Computed values

At the DD-r2SCANH level, Ag2CaBr4 in C2/m shows a computed min. direct gap of 4.411 eV.
At the r2SCAN level, Zr10MoBi5 in I422 shows a shear modulus of elasticity of 50.0 GPa, a Young's modulus of 130 GPa, a Poisson's ratio ν of 0.30, a density ρ of 9.23 g/cm³, a bulk modulus (K) of 107 GPa and a universal anisotropy index A^U of 0.43.
At the r2SCAN level, K2UPuN4 in P2/m shows a net magnetic moment μ of 0.50 μ_B/atom.
According to HSE06, PtAgCu6 in P4/mmm has a computed E_gap of 0.00 eV.
At the r2SCAN level, ordered AgGaSe1.5S0.5 in C2 shows a density ρ of 5.42 g/cm³, a formation energy ΔEcp relative to the most competing phases of 2 meV atom⁻¹ and a cohesive energy per atom of 3.31 eV atom⁻¹.
According to MACE-MPA-0 (machine-learned potential), CaRhPtGa2 in P4/nmm has a Hill-averaged shear modulus GH of 24.25 GPa, an isotropic Young's modulus in the Voigt–Reuss–Hill (VRH) scheme of 66.41 GPa, an elastic modulus C11 of 110.7 GPa, an elastic modulus C12 of 59.12 GPa, an elastic modulus C13 of 78.11 GPa and an elastic modulus C33 of 116.0 GPa.
At the HSE06 level, the V 2p3/2 XPS peak of Li3VO4 in Pmn2_1 shows a VBM-referenced binding energy (BE) of 513.91 eV.
According to MACE-MPA-0 (machine-learned potential), Pt2NiAg (110) in P4/mmm (7.7-Å-thick slab) has a surface energy γ of 1.58 J/m2.
At the PBEsol level, Fe3Al in I4/mmm (moments aligned ferromagnetically) shows an average volume per atom of 11.3 A^3/atom.
According to r2SCAN+rVV10, SbOF3 in P-1 has an average volume per atom of 15.3 A^3/atom.
According to r2SCAN, Ag3Ga2Al in Pmmn has an absorption cross section per unit volume of a small sphere in water from 400 to 700 nm of 8.2 μm²/μm³ and an absorption cross section per unit volume of a small sphere in water from 700 to 1350 nm of 2.7 μm²/μm³.
According to r2SCAN+rVV10, orthorhombic LiC(101) on cubic Ge(100), lattice match 3 has a shortest nearest-neighbor distance across the interface of 1.95 Å and an interfacial dipole shift of -1.81 eV.